{"compound": "Mo3S4Se2", "space_group": "Cm", "method": "r²SCAN+D3(BJ)", "volume of the unit cell [Å³]": 335.9, "number of atoms in the cell": 18}
{"compound": "GaCd2CsSe4", "space_group": "I-42m", "method": "DFT-PBEsol", "remark": "doubtful: a reported test of magnetic order or of stability may not show what is said of it", "volume of the unit cell [Å³]": 460.7, "number of atoms in the cell": 16, "volume per atom [Å³]": 28.80}
{"compound": "GaAgW", "space_group": "P4/nmm", "method": "HSE12", "volume of the unit cell (6 atoms) [Å³]": 97.36}
{"compound": "C28H32CdO9", "space_group": "C2", "method": "MACE-MPA-0+D3(BJ) (machine-learned potential)", "volume of the unit cell (Z = 2) [Å³]": 1377}
{"compound": "B2AlAs3", "space_group": "P3m1", "method": "MACE-MPA-0 (machine-learned potential)", "volume of the unit cell (12 atoms) [Å³]": 200.5}
{"compound": "Nb4Au3", "space_group": "P6/mmm", "method": "PET-OMat-S (machine-learned potential)", "volume of the unit cell (Z = 1) [Å³]": 127.3, "volume per atom [Å³]": 18.19}
{"compound": "TiHfCrO7", "space_group": "P-1", "method": "r²SCAN+rVV10", "volume of the unit cell (Z = 2) [Å³]": 263.4}
{"compound": "Al2SrO4", "space_group": "P6322", "method": "DFT-r2SCAN", "volume of the unit cell [Å³]": 195.6, "number of formula units Z": 2}
{"compound": "BiGaS2", "space_group": "P2/c", "method": "MS-B86bl", "volume of the unit cell (Z = 2) [Å³]": 183.0, "volume per atom [Å³]": 22.88}
{"compound": "Mo", "method": "DFT-r2SCAN", "volume of the unit cell [Å³]": 31.27, "number of atoms in the cell": 2}
{"compound": "GaIn5P5As", "space_group": "P3m1", "method": "DFT-PBEsol", "volume of the unit cell (12 atoms) [Å³]": 299.5}
{"compound": "Ag2HgSnS3Te", "space_group": "Cm", "method": "PET-OMAD-S+D3(BJ) (machine-learned potential)", "volume of the unit cell (16 atoms) [Å³]": 392.5, "volume per atom [Å³]": 24.53}